Calculated properties

r²SCAN gives AgZn2GaO4 (I-42m) a heat of formation of -1.45 eV per atom.
r²SCAN gives WPtCu (P4/nmm, No. 129) an imaginary part of the interband dielectric function at 0.5 eV of 37, an imaginary part of the interband dielectric function at 0.75 eV of 45, an imaginary part of the interband dielectric function at 1 eV of 54, an imaginary part of the interband dielectric function at 1.25 eV of 45, an imaginary part of the interband dielectric function at 1.5 eV of 38 and an imaginary part of the interband dielectric function at 2 eV of 35.
r²SCAN+rVV10 gives Ag₂TeSeS₂ (Cc, No. 9) a stiffness coefficient c44 of 9.9 GPa, a stiffness coefficient c55 of 7.1 GPa, a stiffness coefficient c66 of 14.5 GPa, a stiffness coefficient c15 of -2.0 GPa, a stiffness coefficient c25 of -7.3 GPa and a stiffness coefficient c35 of -12.5 GPa.
r²SCAN+rVV10 predicts that Ag₂MnGeTe₄ (I4̄2m, No. 121) (remark: may be too low, without LO-TO splitting) has a maximum phonon frequency of 227 1/cm.
r²SCAN with HSE06 band edges gives a Be₃Ni/a-SiO₂ stack (remark: a learned potential made the glass; doubtful) a Schottky barrier height for holes of 5.29 eV.
r²SCAN predicts that Ti₃Ru₄Zn (P4/mmm, No. 123) has a modulus of rigidity (G) of 105 GPa, a Young modulus of 271 GPa, a Poisson's ratio (μ) of 0.30, a density of 9.00 g cm⁻³, a modulus of hydrostatic compression of 221 GPa and an elastic anisotropy index Aᵁ of 0.18.
r²SCAN predicts that SrPdAgGa₂ (I4̄m2, No. 119) has an ωp of 5.32 eV, a square root of the mean-square Fermi velocity of 7.41 ×10⁵ m/s, a ρ0 × λ of 13.5 ×10⁻¹⁶ Ω m², a lowest plasma frequency ωp of 5.27 eV, a largest principal value of ωp of 5.35 eV and an electrical resistivity times electron mean free path (ρ·λ) for transport along the best axis of 12.6 ×10⁻¹⁶ Ω m².
r²SCAN predicts that the Zr₃Pd₂PtIn₃ (112̄1) surface (P6̄2m, No. 189) (top layer Pt, then In) has a work function Φ of 4.41 eV.